Computed values

formula & symmetry & theory & remark & ΔE$_f$ [eV atom⁻¹] & experimental value \\
\hline
MnCr$_2$Se$_2$S$_2$ & F$\bar{4}$3m & r²SCAN & - & -0.99 & - \\
hafnium manganese germanide HfMnGe$_2$ & Pbam & r²SCAN & - & -0.46 & - \\
CoRuAsO6 & P-31c & r²SCAN+U & - & -1.31 & - \\
iron ruthenium boride FeRuB$_2$ & Imm2 & MACE-MPA-0 (machine-learned potential) & - & -0.21 & - \\
CaGeSI & P$\bar{3}$m1 & r²SCAN+rVV10 & - & -1.36 & - \\
Y2Pb & P4/nmm & r²SCAN & - & -0.64 & - \\
Hf-Pt-Al compound HfPt$_6$Al & P4/mmm & r²SCAN & - & -0.95 & - \\
Ti$_2$BN & Cmcm & r²SCAN & - & -1.45 & - \\
molybdenum monocarbide (MoC) & P6$_3$/mmc & r²SCAN & - & -0.05 & MoC (phase not stated): formation enthalpy = -8.368 kJ/mol (298 K) \\
Ag$_2$In$_2$Se$_3$Te & C2 & SevenNet-l3i5 (machine-learned potential) & - & -0.39 & - \\
C18H11N3O2 & P1 & r²SCAN+rVV10 & - & 0.11 & - \\
Ru-Ni-Pt compound RuNi$_3$Pt$_2$ & P3m1 & r²SCAN & doubtful: it includes the strain energy of another functional's geometry & 0.09 & - \\
Nb2CuSi2 & P4/mbm & r²SCAN & - & -0.40 & - \\
Nb-Ru-Sn compound Nb$_2$Ru$_3$Sn$_2$ & R3m & HSE06 & - & -0.54 & - \\
TiNbAu8 & P4/m & r²SCAN & doubtful & -0.18 & - \\
Ca$_3$SiBr$_2$ & C2/m & r²SCAN & - & -1.40 & - \\
In2AlP2As & Cm & MACE-MPA-0 (machine-learned potential) & - & -0.35 & - \\
yttrium hafnium arsenide YHfAs$_2$ & R$\bar{3}$m & r²SCAN & - & -1.47 & - \\
Heusler ScNi2Sn & Fm-3m & r²SCAN & - & -0.53 & - \\
K2NiF4-type Sr$_2$HfO$_4$ & - & r²SCAN & - & -3.43 & - \\
LaRhHg & Cmcm & r²SCAN & - & -0.69 & - \\
RbYGeSe$_3$ & P2$_1$/m & r²SCAN+rVV10 & - & -1.43 & - \\
CsGdZnTe3 & Cmcm & PBE+D3 & - & -1.09 & - \\
Cu$_2$Ga$_2$SeTe$_3$ & C2 & HSE06 & - & -0.47 & - \\